Calculated properties

crystal	space group	case	method	remark	result	observed
Bi₂TeSe₂	No. 160	at 300 K	r2SCAN+rVV10	-	phonon thermal conductivity 1.7 W/(m K); κ_L (isotopically pure) 1.7 W/(m K); κ_L at 100 nm grain size 1.1 W/(m K); thermal diffusivity of the lattice 1.3 mm²/s; isochoric volumetric heat capacity 1.31 MJ/(m³ K); heat-capacity-weighted relative anharmonic linewidth (% of phonon frequency) 3.6	Bi2TeSe2 (R-3m): thermal conductivity 1.45 W/(m K) (n-type)
RuMnTa₂	No. 225	-	DFT (r2SCAN)	-	interband contribution to ε_2 at 3 eV 32; interband contribution to ε_2 at 5 eV 16	-
Rh₃GdC	No. 221	-	DFT (r2SCAN)	-	DOS at the Fermi level 0.11 per eV per atom	-
MoLa₂O₆	No. 142	valence-band holes	r2SCAN + spin-orbit coupling	-	(S²σ/τ)_max at room temperature 26 ×10¹⁰ W/(m K² s); (S²σ/τ)_max at T = 600 K 33 ×10¹⁰ W/(m K² s); (S²σ/τ)_max at T = 900 K 32 ×10¹⁰ W/(m K² s)	-
cubic BeS(110) with a trigonal Hf₂N₂S(01-11) overlayer	-	-	r2SCAN+rVV10 with HSE06 band edges	-	VBO (film relative to the substrate) 0.46 eV; CBO (film relative to the substrate) -1.87 eV	-
Pm₄O₅Se	No. 164	start: r²SCAN	G0W0 from r2SCAN	4f levels left out	smallest direct quasiparticle gap from G0W0 on top of r2SCAN 4.32 eV; minimum direct gap minus fundamental gap from G0W0 on top of r2SCAN 0.24 eV	-
ZrNbB4	Immm	-	DFT (r2SCAN)	-	Fermi-level DOS projected onto Zr 4d orbitals (per eV per Zr atom) 0.31; Fermi-level DOS projected onto Nb 4d orbitals (per eV per Nb atom) 0.77; Fermi-level DOS projected onto B 2p orbitals (per eV per B atom) 0.082	-
CaRbAs	No. 129	n-type conduction	r2SCAN + spin-orbit coupling	-	thermopower S with 1e+18 carriers/cm³ at 600 K -414 μV K⁻¹; thermopower S with 1e+19 carriers/cm³ at 600 K -223 μV K⁻¹; thermopower S with 1e+20 carriers/cm³ at 600 K -80 μV K⁻¹	-
AlTi₄C₂O	No. 187	-	DFT (r2SCAN)	-	bulk modulus B_0 182 GPa	-
a-InGaZnO₄	-	tungsten substitutional on gallium, mean over sites	DFT (r2SCAN)	the same calculation in HSE06 failed its lab check; a learned potential made the glass	transition level ε(+3/+2) measured from the VBM 1.90 eV; transition level ε(+3/+1) measured from the VBM 1.74 eV	-
SrSe2	I4/mcm	-	r2SCAN+rVV10	-	hole effective mass m_h* in the (001) plane 0.34 mₑ; hole eff. mass (c direction) 2.1 mₑ	-
MnNiO₂F₂	No. 13	-	r2SCAN+U	-	V_zz at the Ni nucleus 3.64 ×10²¹ V/m²; Ni-site field-gradient asymmetry parameter 0.17; magnitude of C_Q(Ni) 14.3 MHz; highest Ni NQR frequency 7.16 MHz; V_zz at the Mn nucleus -3.98 ×10²¹ V/m²; Mn-site field-gradient asymmetry parameter 0.06	-